orthorhombic La7In3 in Cmmm, orthorhombic
functional: r2SCAN+rVV10
remark: the magnetic order is undecided
magnetic moment per atom: 0.06 μB per atom

monoclinic Na2Y2NpSe6 in C2/m, monoclinic
functional: r2SCAN+rVV10
magnetic moment per atom: 0.00 μB per atom

tetragonal ZnMnTe2 in P-4m2, tetragonal
functional: r2SCAN+rVV10
magnetic moment per atom: 0.00 μB per atom

monoclinic Cu3ReBr2F6 in C2/m, monoclinic
functional: r2SCAN
magnetic moment per atom: 0.17 μB per atom